PET-OMAD-S (machine-learned potential) predicts that cubic SrSnO₃ in Pm3̄m has a volume of the unit cell of 66.86 Å³ and a number of formula units Z of 1.
rVV10 predicts that PbSnSe₂Te in R3m has a volume of the unit cell (hexagonal axes) of 452.4 Å³, a number of atoms in the cell of 15 and a volume per atom of 30.16 Å³.
r²SCAN gives Zr₂Cu₃AgGe₄ in C222 a volume of the unit cell of 322.7 Å³, a number of formula units Z of 2 and a volume per atom of 16.13 Å³.
r²SCAN predicts that Li₂Zr₂Pt₂GaAl in P4̄m2 has a volume of the unit cell (8 atoms) of 126.3 Å³.
SevenNet-l3i5 (machine-learned potential) gives LaTeF in P4/nmm a volume of the unit cell of 143.1 Å³ and a number of formula units Z of 2.
r²SCAN gives NaBaCoH₆ in F4̄3m a volume of the unit cell (Z = 4) of 432.8 Å³.
r²SCAN+rVV10 predicts that LaZnSi in P6̄m2 has a volume of the unit cell (3 atoms) of 67.20 Å³ and a volume per atom of 22.40 Å³.
PBE+D3(BJ) predicts that NbS2 in P-3m1 has a volume of the unit cell of 54.51 Å³ and a number of atoms in the cell of 3.